First-principles data

Q: What does r2SCAN+rVV10 give for Ga2Ru in Fddd?
A: The total spin moment per formula unit is 0.00 μB.

Task: estimate the r2SCAN+rVV10 result for MgBeS2 in I-42d.
Answer: total spin moment per formula unit 0.00 μB

Q: What does HSE12s give for AsCo3Te4 in I-42m (remark: another spin order may be lower)?
A: The total spin moment per formula unit is 8.02 μB.

Q: What does r2SCAN+U+rVV10 give for CO5SbTi in C2/m?
A: The total spin moment per formula unit is 0.00 μB.

Q: What does DFT (PBE) give for CoCuGa2Sc2 in P2_1/m?
A: The total spin moment per formula unit is 0.00 μB.

Task: estimate the HSE06 hybrid DFT result for Cd2Fe3Si in R-3m (remark: another spin order may be lower).
Answer: total spin moment per formula unit 8.40 μB

Q: What does r2SCAN meta-GGA give for BePdSe2 in P4_2/mmc?
A: The total spin moment per formula unit is 0.00 μB.

Q: What does r2SCAN meta-GGA give for Ni3O10Sr4 in I4/mmm?
A: The total spin moment per formula unit is 0.00 μB.

Task: estimate the r2SCAN meta-GGA result for Dy5Tl3 in P6_3/mcm (remark: 4f moments left out).
Answer: total spin moment per formula unit 0.00 μB

Q: What does r2SCAN+rVV10 give for Cl6InKTh in P-62c?
A: The total spin moment per formula unit is 0.00 μB.

Task: estimate the r2SCAN meta-GGA result for BaH4Pt in C2/c.
Answer: total spin moment per formula unit 0.00 μB

Q: What does HSEsol give for MnFe4 in Fmmm (remark: other calculations of this phase find no net moment)?
A: The total spin moment per formula unit is 12.34 μB.